{"compound": "palladium aluminum oxide (PdAlO2)", "space_group": "R-3m", "method": "DFT-r2SCAN", "unit cell volume (hexagonal axes, 12 atoms) [Å³]": 124.3}